Simulation summary

Task: estimate the r²SCAN+rVV10 with HSE06 band edges result for F-site O (O_F) in F12 Sb2 Sr1 [P-1] (atomic position 2i: 0.44, 0.79, 0.09).
Answer: emission width at 300 K (hole capture at charge -1) 0.79 eV

Task: estimate the r²SCAN with HSE06 band edges result for S-site N (N_S) in Ca5 S4 Se1 [C2/m] (atomic position 4i: 0.2, 0, 0.3).
Answer: emission width at 300 K (electron capture at charge 0) 0.49 eV

Task: estimate the r²SCAN with HSE06 band edges result for an O vacancy (V_O) in dolomite-type MgSn(BO3)2 (remark: further charges may be stable).
Answer: emission width at 300 K (hole capture at charge +1) 0.88 eV

Task: estimate the r²SCAN with HSE06 band edges result for a native Ta interstitial (Ta_i) in O5 Ta1 V1 [P21/c] (remark: further charges may be stable).
Answer: emission width at 300 K (hole capture at charge +4) 0.78 eV

Task: estimate the r²SCAN with HSE06 band edges result for Bi-site Pb (Pb_Bi) in tetragonal zircon bismuth vanadium tetraoxide.
Answer: emission width at 300 K (electron capture at charge 0) 0.54 eV

Q: What does r²SCAN with HSE06 band edges give for a native Te interstitial (Te_i) in B3 beryllium telluride?
A: The emission width at 300 K (electron capture at charge +1) is 0.22 eV.

Task: estimate the r²SCAN with HSE06 band edges result for an O vacancy (V_O) in double perovskite La2MgPtO6 (at (0.34, 0.21, 0.04) on a 4e lattice site) (remark: further charges may be stable).
Answer: emission width at 300 K (electron capture at charge +1) 0.58 eV

Q: What does r²SCAN with HSE06 band edges give for antisite Al on the N sublattice (Al_N) in Al7 N8 Y1 [Cm] (at (0.7, 0, 0.01), Wyckoff 2a)?
A: The emission width at 300 K (hole capture at charge 0) is 0.51 eV.